- intermetallic La2NiCu5 (space group Cmcm): DFT-r2SCAN mean net atomic charge of La from Bader analysis 1.42 e, mean net atomic charge of Ni from Bader analysis -0.85 e, mean net atomic charge of Cu from Bader analysis -0.40 e
- sodium thallium indium fluoride NaTl2InF6 (space group Fm-3m): DFT-r2SCAN mean net atomic charge of Na from Bader analysis 0.90 e, mean net atomic charge of Tl from Bader analysis 0.89 e, mean net atomic charge of In from Bader analysis 2.17 e, mean net atomic charge of F from Bader analysis -0.81 e
- Rb2KGaBr4 (space group P2/m): r2SCAN+rVV10 mean net atomic charge of Rb from Bader analysis 0.83 e, mean net atomic charge of K from Bader analysis 0.84 e, mean net atomic charge of Ga from Bader analysis 0.67 e, mean net atomic charge of Br from Bader analysis -0.79 e
- intermetallic Ir3PdGa4 (space group P4/mmm): DFT-r2SCAN mean net atomic charge of Ir from Bader analysis -0.93 e, mean net atomic charge of Pd from Bader analysis -0.44 e, mean net atomic charge of Ga from Bader analysis 0.81 e
- strontium platinum gallium germanide Sr2Pt3GaGe4 (space group P-4m2): DFT-r2SCAN mean net atomic charge of Sr from Bader analysis 1.41 e, mean net atomic charge of Pt from Bader analysis -1.16 e, mean net atomic charge of Ga from Bader analysis 0.17 e, mean net atomic charge of Ge from Bader analysis 0.12 e
- Y6AgAl2 (space group Immm): DFT-r2SCAN mean net atomic charge of Y from Bader analysis 1.09 e, mean net atomic charge of Ag from Bader analysis -2.45 e, mean net atomic charge of Al from Bader analysis -2.03 e
- Sr2In3Sn2 (space group C2/m): DFT-r2SCAN mean net atomic charge of Sr from Bader analysis 1.35 e, mean net atomic charge of In from Bader analysis -0.35 e, mean net atomic charge of Sn from Bader analysis -0.83 e
- intermetallic Y4AgIn (space group P4/mmm): DFT-r2SCAN mean net atomic charge of Y from Bader analysis 0.99 e, mean net atomic charge of Ag from Bader analysis -1.74 e, mean net atomic charge of In from Bader analysis -1.65 e